Calculated properties

Q: What does r2SCAN+U give for LiFeV₂O₇ in Cc?
A: The max. atomic moment is 3.89 μ_B, the volume magnetization μ0M is 0.00 T and the FM stabilisation energy against the most favourable competing order is -6 meV per magnetic atom.